First-principles data

| crystal | space group | case | functional | remark | result |
|---|---|---|---|---|---|
| CsCuS<sub>4</sub> | P2<sub>1</sub>2<sub>1</sub>2<sub>1</sub> | H<sub>i</sub> center | r2SCAN+rVV10 with HSE06 band edges | - | emission FWHM at 300 K for electron capture in charge state 0 0.28 eV |
| P63/mmc WS2(0001) on P42/mnm TiO2(101) | - | - | r2SCAN+rVV10 | - | work of separation 0.372 J/m^2; shortest distance across the interface 3.00 Å; interface dipole barrier -0.220 eV |
| Ni<sub>3</sub>MnFe<sub>2</sub>O<sub>8</sub> | Imma | - | r2SCAN+U | - | atomic volume 10.2 Å³ per atom |
| C<sub>5</sub>H<sub>12</sub>BrNO | P2<sub>1</sub>/m | - | r2SCAN+rVV10 | - | V<sub>zz</sub>(O) -19.2 ×10²¹ V/m²; (V<sub>xx</sub> − V<sub>yy</sub>)/V<sub>zz</sub> at the O site 0.83; size of the O NMR quadrupolar coupling C<sub>Q</sub> 11.9 MHz; highest nuclear quadrupole resonance frequency of oxygen 3.23 MHz; V<sub>zz</sub>(N) -2.65 ×10²¹ V/m²; (V<sub>xx</sub> − V<sub>yy</sub>)/V<sub>zz</sub> at the N site 0.00 |
| Mn<sub>3</sub>CoNi<sub>4</sub> | P4/mmm | +1.5% biaxial strain in the (001) plane | r2SCAN | - | D(E) averaged from about 0.2 eV below to about 0.2 eV above E<sub>F</sub> 0.495 states/eV per atom; spin polarization around the Fermi energy -45.06 %; maximum local spin moment 3.591 μ_B |
| MgInAl | P4/nmm | (100) surface, 6.2 Å film | HSE06 | - | calculated energy band gap 0.00 eV |
| La<sub>2</sub>Sc<sub>3</sub>In<sub>4</sub> | P2<sub>1</sub>/c | - | r2SCAN | - | 5s orbital population per In atom (occupied states) 1.2; indium 5s band centre (filled states only, Fermi level at zero) -5.40 eV; 5p orbital population per In atom (occupied states) 2.5; indium 5p band centre (filled states only, Fermi level at zero) -1.38 eV |
| TiMnGa | P6<sub>3</sub>/mmc | - | r2SCAN | - | local magnetic moment on Ti -1.02 μ_B; local magnetic moment on Mn 3.36 μ_B; local magnetic moment on Ga -0.04 μ_B |
| Na<sub>2</sub>PdH<sub>6</sub> | Fm-3m | - | r2SCAN | - | V<sub>zz</sub>(Na) 0.00 ×10²¹ V/m²; V<sub>zz</sub>(Pd) 0.00 ×10²¹ V/m²; V<sub>zz</sub>(H) 1.06 ×10²¹ V/m²; (V<sub>xx</sub> − V<sub>yy</sub>)/V<sub>zz</sub> at the H site 0.00; size of the H NMR quadrupolar coupling C<sub>Q</sub> 0.073 MHz; highest nuclear quadrupole resonance frequency of hydrogen 0.055 MHz |
| BiO2 | C2/c | - | r2SCAN | without LO-TO splitting | highest-frequency Γ mode without LO–TO splitting 656 cm^-1 |
| cubic perovskite KMgF<sub>3</sub> | - | - | AFQMC | - | cohesive energy per atom 4.645 eV per atom |
| RuSe2Br6 | C2/m | - | r2SCAN+rVV10 | - | formation energy from the elements -0.23 eV per atom |
| Fm-3m Au(111) on R-3m La2GeI2(0001) | - | - | r2SCAN+rVV10 | this method failed a lab check: work of separation | work of separation 0.406 J/m^2 |
| Sc<sub>2</sub>IrAgC | P4/mmm | - | r2SCAN | - | plasma frequency 3.41 eV; v<sub>F</sub>,rms 6.08 ×10⁵ m/s; bulk resistivity × electron mean free path 27.0 ×10⁻¹⁶ Ω m²; plasma frequency along the direction where it is lowest 3.35 eV; largest principal value of ω<sub>p</sub> 3.44 eV; ρλ product along the best axis 26.6 ×10⁻¹⁶ Ω m² |
| FeCo<sub>5</sub> | P-62m | - | r2SCAN | - | atomic volume 10.9 Å³ per atom |
| SrCaZnBiAs | Cmc2<sub>1</sub> | - | r2SCAN | - | mass per unit volume 5.654 g/cc; mean nearest-neighbour (NN) spacing 2.857 Å; length of lattice vector a 4.463 Å; cell parameter along the b axis 17.75 Å; lattice parameter c 7.075 Å; average distance between As and its 2 nearest neighbours 2.669 Å |